r2SCAN run on hexagonal Co₅Ni (space group P6̄2m), (101̄0) surface plane, film thickness 3.7 Å finished: mean NN distance = 2.360 Å, vertical distance between the film's topmost and bottommost nuclei = 2.364 Å, minimum distance between any two atoms = 2.298 Å
r²SCAN+D3(BJ) run on monoclinic VSnSe₄ (space group C2/m), sheet, 2 ML finished: mean NN distance = 2.559 Å, out-of-plane distance between the outermost atoms = 9.434 Å, average spacing between adjacent layers = 6.117 Å
PBEsol run on monoclinic Ca₄PCl₅ (space group C2/m), in the unit cell of Ca₄PBr₅ finished: mean NN distance = 2.791 Å, average Cl-site bond length (first coordination sphere) = 2.867 Å
HSE06 run on orthorhombic La₂TaN₃O (space group Immm), (100) surface plane, film thickness 9.9 Å finished: mean NN distance = 2.135 Å, vertical distance between the film's topmost and bottommost nuclei = 8.341 Å, minimum distance between any two atoms = 1.948 Å
PBEsol run on ordered Ta₀.₈Nb₀.₂C, (001) film, about 9 Å thick, with titanium in place of the outermost tantalum finished: mean NN distance = 2.126 Å, out-of-plane distance between the outermost atoms = 6.615 Å, substituent–host nearest-neighbor distance in the film = 2.052 Å
PBEsol run on tetragonal BaCuCrAs₂ (space group I4̄m2), spiral magnetic structure, 120° turn angle finished: mean NN distance = 2.629 Å
HSE06 run on orthorhombic LaSc₃InN₅ (space group Imm2), in the unit cell of YSc₃InN₅ finished: mean NN distance = 2.219 Å, ⟨d⟩ from the La site to its 6 NNs = 2.428 Å
PBEsol run on tetragonal FeRh₃Ni₃ (space group I4mm), in the unit cell of FeCo₃Ni₃ finished: mean NN distance = 2.408 Å, ⟨d⟩ from the Rh site to its 12 NNs = 2.496 Å